DFT results

monoclinic TaTl2Cl2Br4 (No. 12) by PBEsol → atomic volume 28.6 Å^3/atom